{"formula": "Zr5ZnSb2 (zirconium zinc antimonide)", "sg": "I4/mcm", "xc": "DFT-r2SCAN", "DOS at EF with SOC [per eV per atom]": 0.60}
{"formula": "BaAg2ThBr8", "sg": "P-1", "xc": "r2SCAN+rVV10", "normalized first moment of the occupied Th 5f projected density of states about the VBM [eV]": -1.95, "4p-projected electron count per Br site in the occupied bands": 5.4, "normalized first moment of the occupied Br 4p projected density of states about the VBM [eV]": -2.36}
{"formula": "MnIr(112) grown on CdTe(110)", "xc": "r2SCAN+rVV10", "remark": "this method failed a lab check: work of separation", "separation work [J/m²]": 1.83}
{"formula": "Hg2Mn6S7Se", "sg": "P3m1", "xc": "DFT-HSE06", "remark": "not the ground state", "total magnetic moment per atom [Bohr magnetons per atom]": 1.9}
{"formula": "Mg3MnO4", "sg": "Pmmm", "case": "+0.8% biaxial strain in the (010) plane", "xc": "DFT (LDA)", "maximum local spin moment [μ_B]": 4.058, "MAE per atom (> 0 for easy axis) [meV per atom]": 0.010, "E_MCA/V (easy axis positive) [MJ/m³]": 0.176, "orbital contribution to the magnetic moment of the most magnetic element [μ_B]": 0.003, "strain energy [meV per atom]": 1.143, "average in-plane stress (σxx + σyy)/2 (tensile > 0) [GPa]": 2.411}
{"formula": "NaSn2MoF8", "sg": "P-1", "xc": "r2SCAN+U", "cell volume per atom [Å3/atom]": 17}
{"formula": "Ca5Ga3 intermetallic", "sg": "I4/mcm", "case": "(1 1 0)-oriented surface, top layer a half layer of Ca2Ga2, then 2 Ca", "xc": "DFT-r2SCAN", "electron work function [eV]": 2.7}
{"formula": "GeSe(100) grown on GaSe(0001) [P63/mmc]", "xc": "r2SCAN+rVV10", "separation work [J/m²]": 0.292, "closest atomic contact across the interface [Å]": 3.43, "interface dipole potential step ΔV [eV]": 0.100}
{"formula": "CsNi(SCN)3", "sg": "P21/c", "xc": "DFT-r2SCAN", "energy offset ΔE to the next same-spin valence band [eV]": 0.00}
{"formula": "Al2V2O7 (aluminum vanadium oxide)", "sg": "C2/c", "xc": "r2SCAN+U", "total magnetic moment per atom [Bohr magnetons per atom]": 0.2}
{"formula": "Cu2ZnSnS4(100) on top of Bi2GeO5(100)", "xc": "r2SCAN+rVV10 with HSE06 band edges", "valence-band edge of Cu2ZnSnS4 above that of Bi2GeO5 [eV]": 2.35, "conduction-band edge of Cu2ZnSnS4 above that of Bi2GeO5 [eV]": 0.144}
{"formula": "YbBi2O4Br", "sg": "P4/mmm", "case": "temperature: 300 K", "xc": "DFT-r2SCAN", "phonon frequency below which 50% of the heat is carried [1/cm]": 58, "phonon frequency below which 90% of the heat is carried [1/cm]": 297}
{"formula": "Ga5AlPAs5", "sg": "Cm", "case": "neutral As vacancy (VAs) (site 3 of 5), 36-atom supercell, referenced to the pure elements", "xc": "DFT-r2SCAN", "E_f [eV]": 3.9}
{"formula": "crystalline TaAlC2 in contact with a-Al2O3, with 7 interfacial O atoms per nm²", "xc": "DFT-r2SCAN", "remark": "a learned potential made the glass", "metal work function after separation from the dielectric [eV]": 5.323}
{"formula": "Hf3Au2Al4 intermetallic", "sg": "C2/m", "xc": "DFT-r2SCAN", "imaginary part of the interband dielectric function at 3 eV": 14, "imaginary part of the interband dielectric function at 5 eV": 11}
{"formula": "Bi4Te5S", "sg": "Cm", "xc": "HSE06 + spin-orbit coupling", "relaxation-time-normalized electrical conductivity of the undoped crystal along its most conductive axis at room temperature [×10¹⁸ per Ω m s]": 0.92, "relaxation-time-normalized electrical conductivity of the undoped crystal along its most conductive axis at 600 K [×10¹⁸ per Ω m s]": 4.1, "relaxation-time-normalized electrical conductivity of the undoped crystal along its most conductive axis at 900 K [×10¹⁸ per Ω m s]": 8.3, "undoped σ/τ along the second-best conducting axis at room temperature [×10¹⁸ per Ω m s]": 0.74, "undoped σ/τ along the second-best conducting axis at 600 K [×10¹⁸ per Ω m s]": 3.5, "undoped σ/τ along the second-best conducting axis at 900 K [×10¹⁸ per Ω m s]": 7.2}